Simulation summary

| crystal | space group | theory | result |
|---|---|---|---|
| YPt3Cu2 | P6/mmm | r2SCAN | principal EFG component V_zz at the Y site 3.72 ×10²¹ V/m²; quadrupole asymmetry parameter for yttrium 0.00; principal EFG component V_zz at the Cu site -5.59 ×10²¹ V/m²; quadrupole asymmetry parameter for copper 0.00; Cu NQCC (absolute value) 29.8 MHz; highest ν_NQR(Cu) 14.9 MHz |
| triclinic C₁₀H₁₄N₂O₄S | #2 | r2SCAN+rVV10 | principal EFG component V_zz at the S site 17.2 ×10²¹ V/m²; quadrupole asymmetry parameter for sulfur 0.62; S NQCC (absolute value) 28.9 MHz; highest ν_NQR(S) 15.3 MHz |
| tetragonal Hf₂MoRu | #123 | r2SCAN | principal EFG component V_zz at the Hf site -4.19 ×10²¹ V/m²; quadrupole asymmetry parameter for hafnium 0.84; Hf NQCC (absolute value) 341 MHz; highest ν_NQR(Hf) 67.6 MHz; principal EFG component V_zz at the Mo site -2.55 ×10²¹ V/m²; quadrupole asymmetry parameter for molybdenum 0.00 |
| monoclinic Sc₂Ti | #12 | r2SCAN | principal EFG component V_zz at the Ti site 0.95 ×10²¹ V/m²; quadrupole asymmetry parameter for titanium 0.55; Ti NQCC (absolute value) 5.69 MHz; highest ν_NQR(Ti) 1.18 MHz |
| orthorhombic CaMo₂O₄ | #63 | r2SCAN+U | principal EFG component V_zz at the Ca site 4.19 ×10²¹ V/m²; quadrupole asymmetry parameter for calcium 0.29; Ca NQCC (absolute value) 4.14 MHz; highest ν_NQR(Ca) 0.879 MHz; principal EFG component V_zz at the Mo site -8.62 ×10²¹ V/m²; quadrupole asymmetry parameter for molybdenum 0.12 |
| orthorhombic CaIrPt | #74 | r2SCAN | principal EFG component V_zz at the Ca site -0.53 ×10²¹ V/m²; quadrupole asymmetry parameter for calcium 0.16; Ca NQCC (absolute value) 0.522 MHz; highest ν_NQR(Ca) 0.112 MHz |
| tetragonal FePd₉Sn₂ | #123 | r2SCAN | principal EFG component V_zz at the Fe site 0.92 ×10²¹ V/m²; quadrupole asymmetry parameter for iron 0.00 |
| orthorhombic Ni₂Pd₃Pt₃ | #71 | r2SCAN | principal EFG component V_zz at the Ni site 1.90 ×10²¹ V/m²; quadrupole asymmetry parameter for nickel 0.29; Ni NQCC (absolute value) 7.46 MHz; highest ν_NQR(Ni) 3.78 MHz |
| orthorhombic Al₃Ga | #47 | r2SCAN | principal EFG component V_zz at the Ga site 2.21 ×10²¹ V/m²; quadrupole asymmetry parameter for gallium 0.10; Ga NQCC (absolute value) 9.13 MHz; highest ν_NQR(Ga) 4.57 MHz |
| tetragonal CuHoSb₂ | #129 | r2SCAN | principal EFG component V_zz at the Cu site 0.10 ×10²¹ V/m²; quadrupole asymmetry parameter for copper 0.00; Cu NQCC (absolute value) 0.545 MHz; highest ν_NQR(Cu) 0.273 MHz |
| tetragonal FeRhSc₂ | #123 | r2SCAN | principal EFG component V_zz at the Sc site -0.72 ×10²¹ V/m²; quadrupole asymmetry parameter for scandium 0.00; Sc NQCC (absolute value) 3.81 MHz; highest ν_NQR(Sc) 0.816 MHz; principal EFG component V_zz at the Fe site -3.45 ×10²¹ V/m²; quadrupole asymmetry parameter for iron 0.00 |
| AgPbBiSe3 | P21/m | r2SCAN+rVV10 | principal EFG component V_zz at the Ag site -1.54 ×10²¹ V/m²; quadrupole asymmetry parameter for silver 0.32; principal EFG component V_zz at the Pb site 14.0 ×10²¹ V/m²; quadrupole asymmetry parameter for lead 0.27; principal EFG component V_zz at the Bi site -3.77 ×10²¹ V/m²; quadrupole asymmetry parameter for bismuth 0.43 |